Simulation summary

| compound | symmetry | functional | energy offset between the first and second valence bands [eV] |
|---|---|---|---|
| Ra3P6O6N8 | #147 | r2SCAN | 0.78 |
| ZnZrNb2O8 | #3 | r2SCAN | 0.16 |
| KBa2PaO5 | #71 | r2SCAN | 0.26 |
| RbBaBiO4 | #107 | r2SCAN | 0.04 |
| RhGeTe | #61 | r2SCAN | 0.00 |
| (BCl3)(BI2Cl) | #6 | r2SCAN+rVV10 | 0.51 |
| Cs2Au2Se3 | #15 | r2SCAN+rVV10 | 0.12 |
| CsK2Ca2Cl7 | I4/mmm | r2SCAN+rVV10 | 0.00 |
| B-type Pm2O3 | - | r2SCAN | 0.00 |
| BaYAgTe3 | #63 | r2SCAN+rVV10 | 0.00 |
| HgCrO4 | Cmcm | r2SCAN | 0.04 |
| KTbTe4 | #125 | r2SCAN+rVV10 | 0.74 |
| double perovskite Sr2DySbO6 | - | r2SCAN | 0.00 |
| Ca4H6O | #137 | r2SCAN | 0.00 |
| C14H18Br2N2S2 | #2 | r2SCAN+rVV10 | 0.99 |
| Sr3GaSb3 | #14 | r2SCAN+rVV10 | 0.02 |